Calculated properties

r2SCAN+U predicts that monoclinic Mg$_2$NiIrO$_6$ in #14 has a shortest Ir–O distance of 1.91 Å, a shortest Ni–O distance of 1.98 Å and a shortest Mg–O distance of 2.03 Å.
r²SCAN gives ZrPtAu in Cmcm a shortest Zr–Pt distance of 2.80 Å and a smallest gold–gold separation d$_{min}$ of 2.83 Å.
r2SCAN+rVV10 gives monoclinic C$_{14}$H$_8$S$_2$ in #14 a shortest C–H distance of 1.08 Å, a smallest carbon–carbon separation d$_{min}$ of 1.38 Å and a shortest C–S distance of 1.73 Å.
r²SCAN predicts that HfPd4Zn2Ga in P4/mmm has a shortest Pd–Ga distance of 2.66 Å, a shortest Pd–Zn distance of 2.66 Å and a shortest Hf–Pd distance of 2.74 Å.
r2SCAN+U gives orthorhombic LiPbMnO$_4$ in #74 a shortest Li–O distance of 1.93 Å, a shortest Mn–O distance of 1.96 Å and a shortest Pb–O distance of 2.15 Å.
r2SCAN+rVV10 gives tetragonal Ta$_5$Te$_2$ in #139 a smallest tantalum–tantalum separation d$_{min}$ of 2.86 Å and a shortest Ta–Te distance of 2.88 Å.
r2SCAN+U predicts that monoclinic Mn$_6$O$_7$F$_5$ in #5 has a shortest Mn–O distance of 1.83 Å and a shortest Mn–F distance of 1.88 Å.
r²SCAN predicts that tetragonal YScAl in #107 has a shortest Sc–Al distance of 2.97 Å and a shortest Y–Al distance of 3.15 Å.
r2SCAN+rVV10 predicts that monoclinic P$_4$O$_6$Se in #14 has a shortest P–O distance of 1.60 Å and a shortest P–Se distance of 2.05 Å.
r2SCAN+rVV10 gives tetragonal Ba$_2$Ca$_2$Sb$_2$F in #139 a shortest Ca–F distance of 2.43 Å, a shortest Ba–F distance of 3.25 Å and a shortest Ca–Sb distance of 3.26 Å.
r²SCAN gives Ni3In2Sn in P6/mmm a smallest nickel–nickel separation d$_{min}$ of 2.59 Å, a shortest Ni–Sn distance of 2.59 Å and a shortest Ni–In distance of 2.66 Å.
r²SCAN gives tetragonal Cr$_3$Mn in #123 a smallest chromium–chromium separation d$_{min}$ of 2.60 Å and a shortest Cr–Mn distance of 2.60 Å.
r²SCAN gives rhombohedral Sc$_8$C$_4$N in #166 a shortest Sc–C distance of 2.25 Å and a shortest Sc–N distance of 2.34 Å.
r²SCAN gives triclinic Mg$_4$In$_2$Sn$_3$ in #2 a shortest Mg–In distance of 3.11 Å and a shortest Mg–Sn distance of 3.11 Å.
r2SCAN+rVV10 predicts that monoclinic Al(HPO$_4$)(H$_2$PO$_4$)·4H$_2$O in #4 has a shortest H–O distance of 0.97 Å, a shortest P–O distance of 1.51 Å and a shortest Al–O distance of 1.86 Å.
r2SCAN+rVV10 predicts that C34H28N4 in C2/m has a shortest C–H distance of 1.08 Å, a shortest C–N distance of 1.15 Å and a smallest carbon–carbon separation d$_{min}$ of 1.36 Å.
r²SCAN gives Pt2AuIn4 in R-3m a shortest Pt–In distance of 2.71 Å and a shortest Pt–Au distance of 2.78 Å.
r²SCAN predicts that Mn12Rh4N in P2/m has a shortest Mn–N distance of 1.94 Å, a smallest manganese–manganese separation d$_{min}$ of 2.57 Å and a shortest Mn–Rh distance of 2.63 Å.
r²SCAN gives tetragonal BaRhSbF in #129 a shortest Rh–Sb distance of 2.60 Å and a shortest Ba–F distance of 2.65 Å.
r²SCAN gives orthorhombic PdZn$_2$ in #63 a shortest Pd–Zn distance of 2.63 Å and a smallest zinc–zinc separation d$_{min}$ of 2.63 Å.
r²SCAN gives tetragonal Y$_{11}$Sn$_{10}$ in #139 a smallest tin–tin separation d$_{min}$ of 2.89 Å and a shortest Y–Sn distance of 2.92 Å.
r²SCAN gives monoclinic Cu$_2$HfTe$_2$Se in #12 a shortest Cu–Se distance of 2.45 Å, a shortest Hf–Se distance of 2.52 Å and a shortest Cu–Te distance of 2.58 Å.
r2SCAN+rVV10 gives triclinic Cs$_5$Cr$_2$S$_6$ in #1 a shortest Cr–S distance of 2.15 Å and a shortest Cs–S distance of 3.35 Å.
r²SCAN predicts that trigonal Cs$_3$AgCd$_2$F$_9$ in #164 has a shortest Cd–F distance of 2.23 Å, a shortest Ag–F distance of 2.24 Å and a shortest Cs–F distance of 3.13 Å.
r²SCAN predicts that orthorhombic MgZr$_5$ in #65 has a shortest Mg–Zr distance of 3.17 Å and a smallest zirconium–zirconium separation d$_{min}$ of 3.18 Å.
r²SCAN gives orthorhombic MgAg$_7$Zn$_2$Sb$_2$ in #65 a smallest silver–silver separation d$_{min}$ of 2.75 Å, a shortest Ag–Zn distance of 2.76 Å, a shortest Ag–Sb distance of 2.84 Å and a shortest Mg–Ag distance of 2.91 Å.
r²SCAN gives hexagonal BaMg$_5$ in #191 a smallest magnesium–magnesium separation d$_{min}$ of 3.12 Å and a shortest Ba–Mg distance of 3.65 Å.
r²SCAN gives rhombohedral Y$_2$Pt$_6$GaB in #166 a shortest Pt–B distance of 2.09 Å, a shortest Pt–Ga distance of 2.51 Å and a shortest Y–Pt distance of 3.01 Å.
r²SCAN predicts that K3Hg3(SO3)2Br5 in Pnma has a shortest S–O distance of 1.46 Å, a shortest Hg–S distance of 2.42 Å, a shortest Hg–Br distance of 2.48 Å and a shortest K–O distance of 2.60 Å.
r²SCAN predicts that Y2Pd2Ga3 in C2/m has a shortest Pd–Ga distance of 2.62 Å, a smallest gallium–gallium separation d$_{min}$ of 2.66 Å and a shortest Y–Pd distance of 2.89 Å.
r²SCAN gives monoclinic Sr$_3$PdZn$_3$ in #12 a shortest Pd–Zn distance of 2.60 Å, a smallest zinc–zinc separation d$_{min}$ of 2.65 Å, a shortest Sr–Zn distance of 3.18 Å and a shortest Sr–Pd distance of 3.27 Å.
r²SCAN gives tetragonal CoNiCu in #129 a shortest Co–Ni distance of 2.44 Å and a smallest copper–copper separation d$_{min}$ of 2.50 Å.